1. Ba₃Au₈Sn₃ in C2/m: r2SCAN meta-GGA DOS within ~0.4 eV of E_F 0.396 states/eV per atom
2. KNaLiVS₄ in I4̄: DFT (PBEsol) lowest zone-centre optic mode frequency (negative when imaginary) 73.72 cm⁻¹, mean clamped-ion dielectric constant 5.098, orientationally averaged refractive index in the long-wavelength limit 2.258
3. Zr₄NbGa₃ (101) surface in I4/mcm, slab thickness = 11.7 Å: HSE06 hybrid DFT E_vac − E_F 3.67 eV
4. Cu₂HfS₃ in P2₁/m: r²SCAN+rVV10 shortest Cu–S distance 2.33 Å, shortest Hf–S distance 2.37 Å